Calculated properties

Within DFT (r2SCAN), YCoGe [No. 62] is found to have an Y phonon band center of 149 1/cm, a Co phonon band center of 163 1/cm and a Ge phonon band center of 172 1/cm.
Within DFT (r2SCAN), calcium monoaluminate [No. 11] is found to have an elastic stiffness C46 of 0.3 GPa.
I4/mmm TiAl3(101) on Pnma BaSi2O5(100) was studied in r2SCAN+rVV10 with HSE06 band edges (remark: this method failed a lab check: a barrier's change between two metals on one substrate), where its φBn equals 0.938 eV and its φBp equals 5.74 eV.
Y2Te2S [No. 63] was studied in PET-MAD, harmonic, on a structure that the potential relaxed and DFT didn't, where its lowest Γ-point optical phonon frequency from a machine-learned potential (negative if imaginary) equals 47 1/cm, its highest zone-centre mode wavenumber from an ML force field neglecting LO/TO splitting equals 284 1/cm, its phonon ω_min over cell-doubling q (ML potential, < 0 if imaginary) equals 30 1/cm, its largest imaginary phonon frequency from a machine-learning potential (given as negative, 0 if none) equals 0 1/cm, its highest phonon wavenumber calculated with a machine-learning force field equals 292 1/cm and its average vibrational frequency calculated with a machine-learned force field equals 135 1/cm.
Rb3ReO5 [No. 19] was studied in DFT (r2SCAN), where its calculated energy band gap equals 3.30 eV.
Sr2CoN2O8 [No. 12] (under 4 GPa pressure) was studied in LDA+U, where its total magnetic moment per atom equals 0.23 μB/atom.
Au2In [No. 139] was studied in DFT (r2SCAN), where its density of states N(E) averaged over approximately EF ± 0.2 eV equals 0.309 states/eV per atom, its Fermi-surface average of vF equals 12.34 10⁵ m/s, its polarization-averaged intraband plasma energy equals 8.437 eV, its ωp (basal plane) equals 8.511 eV, its c-axis Drude plasma frequency equals 8.286 eV and its bulk resistivity × MFP, directional mean equals 9.298 10⁻¹⁶ Ω m².
Within HSE06 with spin–orbit coupling, valence-band holes in ordered Sr0.5Ca0.5O [No. 123] is found to have a Seebeck coefficient at 900 K and a carrier concentration of 1e+18 cm⁻³ of 881 uV/K, a Seebeck coefficient at 900 K and a carrier concentration of 1e+19 cm⁻³ of 683 uV/K, a Seebeck coefficient at 900 K and a carrier concentration of 1e+20 cm⁻³ of 485 uV/K and a Seebeck coefficient at 900 K and a carrier concentration of 1e+21 cm⁻³ of 292 uV/K.
GaAlN2 [Pna21] was studied in DFT (r2SCAN), where its ρ equals 4.76 g/cm^3, its ΔE vs. competing phases equals 2 meV atom⁻¹ and its cohesive energy Ec equals 5.14 eV/atom.
RuRh2Pd2 [P-3m1] was studied in DFT (r2SCAN), where its Ru 4d partial density of states at the Fermi level per eV per Ru atom equals 0.91, its Rh 4d partial density of states at the Fermi level per eV per Rh atom equals 0.98 and its Pd 4d partial density of states at the Fermi level per eV per Pd atom equals 1.04.
Within DFT (r2SCAN), Y2CuB4O10 [No. 14] is found to have a frequency-pressure slope of the highest phonon mode of 4.4 cm-1/GPa, a Gruneisen parameter of the highest phonon mode of 0.79, a lowest mode Grüneisen parameter γi, excluding modes below 50 cm-1 of 0.48 and a bulk modulus B of 200 GPa.
FeSc7Br12 [R-3] was studied in r2SCAN+rVV10, where its calculated Eg (direct) equals 0.18 eV.
Within r2SCAN+rVV10 with HSE06 band edges, F-43m TaRuSb(110) on Pnnm PtO2(010) is found to have a ΔEv (film relative to the substrate) of 0.93 eV and a ΔEc (film relative to the substrate) of 0.06 eV.
Within DFT (r2SCAN), Rb4KHg3F12 [Im-3m] is found to have a shear modulus of 10.9 GPa, an E-modulus of 30.3 GPa, a Poisson's ratio of 0.39, a ρ of 5.23 g/cm^3, a bulk modulus B of 45.3 GPa and a Ranganathan–Ostoja-Starzewski anisotropy index of 2.0.
TaNbO5 [Pnma] was studied in DFT (r2SCAN), where its me* along b equals 0.49 m_e, its electron effective mass me* along the c direction equals 1.6 m_e and its electron mass parallel to the a-axis equals 2.0 m_e.
CaLa2Ag3 [P4/mmm] was studied in DFT (r2SCAN), where its compression modulus equals 47 GPa.
Within DFT (r2SCAN), Pt2BiTe [No. 187] is found to have an unscreened intraband plasma energy of 5.35 eV, a lowest principal unscreened plasma frequency of 5.27 eV, a LSPR quality factor −ε′/ε″ (λ = 633 nm) of 0.62, a fraction of incident sunlight absorbed by an opaque specimen of 30 % and a T_lum (film thickness 10 nm) of 25 %.
Sc6Pb5 [No. 72] was studied in DFT (r2SCAN), where its ε″ (interband, 0.5 eV) equals 36, its ε″ (interband, 0.75 eV) equals 40, its ε″ (interband, 1 eV) equals 31, its ε″ (interband, 1.25 eV) equals 26, its ε″ (interband, 1.5 eV) equals 25 and its ε″ (interband, 2 eV) equals 21.
Within DFT (r2SCAN), Pd4Te [No. 114] is found to have an ε″ (interband, 0.5 eV) of 77, an ε″ (interband, 0.75 eV) of 52, an ε″ (interband, 1 eV) of 41, an ε″ (interband, 1.25 eV) of 31, an ε″ (interband, 1.5 eV) of 22 and an ε″ (interband, 2 eV) of 16.
InGa2P3 [No. 119] ((001)-plane biaxial strain: +2.4%, cell clamped out of plane) was studied in PET-OMat-S (machine-learned potential) (remark: without LO-TO splitting), where its maximum zone-center phonon frequency (no LO-TO splitting) equals 327 1/cm.
Ba3CoON2 [No. 123] was studied in DFT (r2SCAN), where its B/G equals 2.14, its longitudinal wave speed cL equals 4.37 km/s, its transverse wave speed cT equals 2.35 km/s, its average sound velocity equals 2.62 km/s, its characteristic Debye temperature Θ equals 279 K and its minimum lattice contribution to the thermal conductivity equals 0.65 W/(m·K).
ThTl [Pbcm] was studied in DFT (r2SCAN), where its abs. cross section per particle volume (small sphere in water, 400–700 nm) equals 17 μm²/μm³ and its abs. cross section per particle volume (small sphere in water, 700–1350 nm) equals 3.9 μm²/μm³.
FeRh2Ag [No. 123] was studied in DFT (PBEsol) (remark: not the ground state), where its density of states N(E) averaged over approximately EF ± 0.2 eV equals 1.127 states/eV per atom, its Fermi-surface average of vF equals 3.463 10⁵ m/s, its degree of spin polarisation around EF equals 1.87 %, its largest local spin magnetic moment μ_spin equals 1.849 μB, its magnetocrystalline anisotropy energy (positive for an easy axis) equals -0.043 meV atom⁻¹ and its uniaxial magnetocrystalline anisotropy constant Ku (positive for easy axis) equals -0.512 MJ/m³.
Within DFT (r2SCAN), HfMnCo4 [No. 216] is found to have an ε″ (interband, 0.5 eV) of 46, an ε″ (interband, 0.75 eV) of 45, an ε″ (interband, 1 eV) of 60, an ε″ (interband, 1.25 eV) of 48, an ε″ (interband, 1.5 eV) of 33 and an ε″ (interband, 2 eV) of 25.